First-principles data

formula, space group, theory, remark, result
CdHgZn6TeSe7, Cm, MACE-MPA-0 (machine-learned potential), -, unit cell volume 834.6 Å³; number of formula units Z 2
rhombohedral As1 In5 Sb4, R3m, PBE+D3(BJ), -, "unit cell volume (hexagonal axes, 30 atoms) 1021 Å³; volume per atom 34.05 Å³"
MoFePt2, Pmmm, MACE-MPA-0 (machine-learned potential), -, unit cell volume (4 atoms) 59.01 Å³
ZnScInS3, Cmcm, r2SCAN, -, unit cell volume (Z = 4) 535.2 Å³
orthorhombic In1 O6 Y3, Pnnm, r2SCAN, -, unit cell volume 504.8 Å³; number of formula units Z 4; volume per atom 12.62 Å³
orthorhombic Pd14 Rh1 Zn1, Amm2, r2SCAN, -, unit cell volume (Z = 2) 474.2 Å³
monoclinic In1 S1, C2/m, PET-MAD-S 1.6+D3(BJ) (machine-learned potential), -, unit cell volume 182.6 Å³; number of formula units Z 4
ZnSnO2, Pmm2, PET-MAD-S 1.6+D3(BJ) (machine-learned potential), -, unit cell volume 260.4 Å³; number of formula units Z 4
tetragonal Cr1 Ge2, I4/mmm, LAK, -, unit cell volume 83.39 Å³; number of formula units Z 2; volume per atom 13.90 Å³
half-Heusler YPtSb, -, rVV10, -, unit cell volume (12 atoms) 298.2 Å³
orthorhombic Ni1 Ru1, Pmmn, MACE-MPA-0 (machine-learned potential), -, unit cell volume (Z = 2) 50.29 Å³
hexagonal Al6 Mn1 Pb2, P-62m, MACE-MPA-0 (machine-learned potential), doubtful: it relaxed to a cell whose proportions differ from the given one's by over 8%, unit cell volume 176.4 Å³; number of formula units Z 1; volume per atom 19.60 Å³